crystal, symmetry, case, functional, result
Ti2Fe3Sb2, "R3m, no. 160", at a temperature of 300 K, DFT-r2SCAN, κ_L 10 W/m-K; isotopically pure lattice thermal conductivity 10 W/m-K; phonon thermal conductivity κ_ph in grains of size 100 nm 6.7 W/m-K; lattice heat diffusivity 4.1 mm²/s; isochoric volumetric heat capacity 2.50 MJ/(m³ K); anharmonic phonon line width in % of frequency (heat-capacity-weighted average) 0.48
HfGeS4, "Cmc21, no. 36", at a temperature of 300 K, r2SCAN+rVV10, phonon thermal conductivity along the a axis 24 W/m-K; LTC along the b-axis 1.6 W/m-K; lattice thermal conductivity κ_l in the c direction 5.3 W/m-K
Eu2H3Br, "P-3m1, no. 164", at a temperature of 300 K, DFT-r2SCAN, κ_L 2.8 W/m-K; isotopically pure lattice thermal conductivity 2.8 W/m-K; phonon thermal conductivity κ_ph in grains of size 100 nm 2.4 W/m-K; lattice heat diffusivity 1.7 mm²/s; isochoric volumetric heat capacity 1.61 MJ/(m³ K); anharmonic phonon line width in % of frequency (heat-capacity-weighted average) 4.2